Calculated properties

Q: What does DFT (PBEsol) give for Mg3GeZn3O7 in R3m?
A: The unit cell volume (hexagonal axes) is 520.3 Å³ and the number of atoms in the cell is 42.

Task: estimate the r²SCAN+U+rVV10 result for CsMo₃Br₃Cl₄ in No. 163.
Answer: volume of the conventional unit cell (Z = 4) 1277 Å³

Task: estimate the DFT (PBEsol) result for Pd4CuSn in C2/m.
Answer: unit cell volume 178.6 Å³ and number of atoms in the cell 12

Q: What does SOGGA give for CoAg2CuIn2 in P3m1?
A: The unit cell volume is 95.03 Å³ and the number of atoms in the cell is 6.

Q: What does DFT (r2SCAN) give for YPtCu₄ intermetallic in No. 216?
A: The unit cell volume is 343.0 Å³ and the number of atoms in the cell is 24.

Task: estimate the MS0 result for the silver yttrium telluride AgYTe₂ in No. 160.
Answer: unit cell volume (hexagonal axes) 443.1 Å³, number of formula units Z 3 and volume per atom 36.93 Å³

Q: What does DFT (r2SCAN) give for Li₃CuBr₃Cl in No. 156?
A: The unit-cell volume is 185.5 Å³ and the number of formula units Z is 1.

Q: What does DFT (r2SCAN) give for Mg in Im-3m?
A: The unit-cell volume is 45.07 Å³ and the number of atoms in the cell is 2.

Task: estimate the DFT (r2SCAN) result for the calcium cobalt ruthenium boride Ca₂Co₃Ru₃B₄ in No. 44.
Answer: volume of the unit cell (24 atoms) 285.8 Å³ and volume per atom 11.91 Å³

Q: What does DFT (PBE) give for the gadolinium sulfide Gd₂S₃ in No. 62?
A: The volume of the unit cell (Z = 4) is 446.2 Å³.

Task: estimate the DFT (PBEsol) result for Co5B2 in C2/c.
Answer: conventional cell volume (28 atoms) 248.6 Å³ and volume per atom 8.880 Å³

Q: What does DFT (r2SCAN) give for the platinum zinc phosphide Pt₅ZnP in No. 123?
A: The unit cell volume is 104.9 Å³ and the number of atoms in the cell is 7.

Task: estimate the DFT (PBEsol) result for Sc2C in Fd-3m.
Answer: unit cell volume 825.3 Å³ and number of formula units Z 16

Q: What does DFT (PBE) give for orthorhombic KNbO₃?
A: The unit cell volume (Z = 2) is 134.3 Å³ and the volume per atom is 13.43 Å³.

Task: estimate the DFT (r2SCAN) result for SnSi₃Ge₄ in No. 24.
Answer: volume of the conventional unit cell 734.1 Å³, number of formula units Z 4 and volume per atom 22.94 Å³

Q: What does MACE-MPA-0 (machine-learned potential) give for PbCdSSe in No. 123?
A: The conventional cell volume (Z = 1) is 102.4 Å³.